With DFT-r2SCAN, we obtain for ClDyO3Se (space group Pnma, orthorhombic) a √⟨u²⟩ per Cartesian component for Dy at 0 K of 0.033 Å, a √⟨u²⟩ per Cartesian component for Se at 0 K of 0.040 Å, a √⟨u²⟩ per Cartesian component for Cl at 0 K of 0.066 Å and a √⟨u²⟩ per Cartesian component for O at 0 K of 0.065 Å.

Calculations on Cl2H8N4Zn (space group C2/m, monoclinic) with r2SCAN+rVV10 yield a calculated min. direct gap of 5.42 eV.

Calculations on BiNa2NpO6 (space group P21/c, monoclinic) with r2SCAN shifted to the HSE06 gap yield a calculated optical absorption onset relative to Eg of 0.77 eV, a direct optical absorption onset E_onset at 10 μm⁻¹ of 2.85 eV, an optical absorption coefficient for vertical transitions at a wavelength of 589 nm of 0.25 per μm and an ideal solar cell efficiency for a 0.5 μm thick absorber with direct absorption only of 9.7 %.

With r2SCAN with HSE06 band edges, we obtain for the GdSi/Ge(001) contact (remark: 4f levels left out) a Schottky barrier height for electrons of 0.34 eV and a Schottky barrier height for holes of 0.32 eV.

With HSEsol+SOC, we obtain for 2H-S2Ta (+3% axial strain in the [1-100] direction) a calculated band gap of 0.00 eV.

Calculations on CaCs2F6Rb (space group Fm-3m, cubic) with DFT-r2SCAN yield a formation energy of -2.95 eV atom⁻¹.

With r2SCAN+rVV10, we obtain for the RuB2(100)/TiSi2(010) (Cmcm) interface a work of separation of 3.43 J m-2, a minimum atom–atom distance between film and substrate of 2.03 Å and a Φ(RuB2) − Φ(TiSi2) of 1.26 eV.

With DFT-r2SCAN, we obtain for CuPF6 (space group Fm-3m) a splitting of the top two valence bands of 0.00 eV.